Simulation summary

CuInGeSe4 in I-4, self-trapped hole | r2SCAN+rVV10 (remark: no self-trapped carrier was found) | trapping energy: 0.00 eV
ErMoO4Cl in No. 12, hole self-trapping | DFT-r2SCAN | trapping energy: 0.87 eV | level above valence band: 2.20 eV | distortion energy: 1.33 eV
alpha-magnesium silver antimonide, hole self-trapping | DFT-r2SCAN (remark: no self-trapped carrier was found) | trapping energy: 0.00 eV
silver cadmium indium sulfide (AgCd2InS4) in No. 121, self-localized electron | r2SCAN+rVV10 (remark: no self-trapped carrier was found) | trapping energy: 0.00 eV
barium magnesium arsenide (BaMg5As4) in No. 164, self-localized electron | DFT-r2SCAN (remark: no self-trapped carrier was found) | trapping energy: 0.00 eV
M-terbium tantalate, self-localized electron | DFT-r2SCAN | trapping energy: 0.62 eV | level below conduction band: 1.61 eV | distortion energy: 0.99 eV | hopping barrier: 0.17 eV
copper magnesium vanadium oxide (CuMgVO4) in No. 63, hole self-trapping | DFT-r2SCAN | trapping energy: 0.19 eV | level above valence band: 0.49 eV | distortion energy: 0.30 eV
caesium oxalate (Cs2C2O4) in No. 14, self-localized electron | DFT-r2SCAN (remark: the carrier may be free) | trapping energy: 1.65 eV | level below conduction band: 3.25 eV | distortion energy: 1.60 eV
lead zirconium titanium oxide (Pb3ZrTi2O9) in No. 25, hole self-trapping | DFT-r2SCAN (remark: no self-trapped carrier was found) | trapping energy: 0.00 eV